Calculated properties

We ran GFN1-xTB (tight binding) on zinc blende SnGe and found that its volume of the unit cell is 226.1 Å³ and its number of formula units Z is 4.
We ran r²SCAN on La₃Au₈Sn₃ (No. 12) and found that its volume of the unit cell is 642.3 Å³ and its number of atoms in the cell is 28.
When MnIr (No. 123) is calculated with PBEsol, the volume of the unit cell is 25.68 Å³ and the number of atoms in the cell is 2.
We ran SevenNet-l3i5 (machine-learned potential) on Zr₃Rh₂PdAl₃ (No. 189) and found that its volume of the unit cell is 158.5 Å³ and its number of formula units Z is 1.
We ran HSE03 on Cu₃AsS₂Se₂ (No. 5) and found that its volume of the unit cell (16 atoms) is 320.5 Å³.
We ran r2SCAN+rVV10 on TlPt₂S₃ (No. 186) and found that its volume of the unit cell (24 atoms) is 517.7 Å³.
We ran PBE on Sc₂Ti₃Si₃ (No. 193) and found that its volume of the unit cell (Z = 2) is 273.4 Å³.
When LaAgSb₂ (No. 129) is calculated with PBE0, the volume of the unit cell (Z = 2) is 212.4 Å³ and the volume per atom is 26.55 Å³.
We ran SevenNet-0+D3(BJ) (machine-learned potential) on hafnium trisulphide (No. 11) and found that its volume of the unit cell is 156.0 Å³, its number of atoms in the cell is 8 and its volume per atom is 19.50 Å³.
When In₄PAsBiSb (No. 6) is calculated with PET-OMAD-S (machine-learned potential), the volume of the unit cell (Z = 1) is 249.7 Å³.
When Pd₉Mg₂Zn (No. 164) is calculated with r2SCAN-L, the volume of the unit cell (12 atoms) is 183.4 Å³.
When Li₄Sr₄AsP₃ (No. 6) is calculated with PET-OMAD-S (machine-learned potential), the volume of the unit cell is 256.1 Å³ and the number of atoms in the cell is 12.
We ran PET-OMat-S (machine-learned potential) on Hg2SeTe (P-4m2) and found that its volume of the unit cell is 135.4 Å³, its number of formula units Z is 1 and its volume per atom is 33.85 Å³.
When ScNb₃C₂P₂ (No. 156) is calculated with r2SCAN+rVV10+SOC, the volume of the unit cell is 111.2 Å³, the number of atoms in the cell is 8 and the volume per atom is 13.90 Å³.
We ran SevenNet-l3i5 (machine-learned potential) on B₄PN₃ (No. 215) and found that its volume of the unit cell (8 atoms) is 56.37 Å³.
We ran r²SCAN on HfVGe (P4/nmm) and found that its volume of the unit cell is 98.94 Å³ and its number of atoms in the cell is 6.
We ran EAM (force field) on PdCoNi (No. 187) and found that its volume of the unit cell (Z = 1) is 37.73 Å³.
When InGeAsS (No. 156) is calculated with r2SCAN+D3(BJ), the volume of the unit cell (4 atoms) is 100.8 Å³ and the volume per atom is 25.19 Å³.
We ran PBEsol on lead(II) metavanadate (No. 162) and found that its volume of the unit cell is 112.4 Å³ and its number of formula units Z is 1.
When AgFe₅O₈ (No. 216) is calculated with r2SCAN+U, the volume of the unit cell is 635.0 Å³, the number of formula units Z is 4 and the volume per atom is 11.34 Å³.
When ThIrSi₃ (No. 107) is calculated with r²SCAN, the volume of the unit cell (Z = 2) is 177.1 Å³ and the volume per atom is 17.71 Å³.
When RbCeTe₂ (No. 166) is calculated with r2SCAN+rVV10, the volume of the unit cell (hexagonal axes) is 476.9 Å³, the number of atoms in the cell is 12 and the volume per atom is 39.74 Å³.
We ran r²SCAN on La₂Sc₃In₄ (No. 14) and found that its volume of the unit cell is 496.3 Å³, its number of formula units Z is 2 and its volume per atom is 27.57 Å³.
We ran r²SCAN on TiCuSn (No. 186) and found that its volume of the unit cell (Z = 2) is 100.7 Å³ and its volume per atom is 16.79 Å³.
When Na3VMn6Ga2As8 (P-3m1) is calculated with r²SCAN, the volume of the unit cell is 410.0 Å³ and the number of atoms in the cell is 20.
We ran PBEsol on Ca₂YMg₃ (No. 123) and found that its volume of the unit cell (Z = 1) is 173.6 Å³ and its volume per atom is 28.94 Å³.
When Hg₂GeTe₄ (No. 82) is calculated with r2SCAN+rVV10, the volume of the unit cell is 455.8 Å³, the number of formula units Z is 2 and the volume per atom is 32.56 Å³.
When Ca₂Pd₂Bi (No. 71) is calculated with r²SCAN, the volume of the unit cell is 235.0 Å³ and the number of atoms in the cell is 10.
We ran rVV10 on Al2C (P63/mmc) and found that its volume of the unit cell (Z = 2) is 80.52 Å³.
We ran r2SCAN+U on CuTi(PO₄)₂ (No. 1) and found that its volume of the unit cell is 432.7 Å³, its number of formula units Z is 3 and its volume per atom is 12.02 Å³.
We ran r²SCAN on aluminium antimonate (No. 109) and found that its volume of the unit cell is 245.0 Å³ and its number of formula units Z is 4.
When Pt₃Ag₄ (No. 12) is calculated with r²SCAN, the volume of the unit cell (14 atoms) is 227.9 Å³ and the volume per atom is 16.28 Å³.